Computed values

When Sr2RhPt3 (R-3m) is calculated with r²SCAN, the volume of the conventional unit cell (hexagonal axes) is 352.8 Å³ and the number of atoms in the cell is 18.
We ran HSEsol on Ba3V2O8 (R-3m) and found that its unit cell volume (hexagonal axes) is 597.5 Å³ and its number of atoms in the cell is 39.
When TiAlSb (P4/nmm) is calculated with r²SCAN+SOC, the volume of the unit cell (Z = 2) is 116.7 Å³.
When MnAl4 (Im-3m, no. 229) is calculated with r²SCAN, the cell volume is 178.9 Å³, the number of atoms in the cell is 10 and the volume per atom is 17.89 Å³.